DFT results

Formula	Space group	Functional	Unit cell volume [Å³]	Number of atoms in the cell
HfTiRh6	P4/mmm	HSE06	114.6	8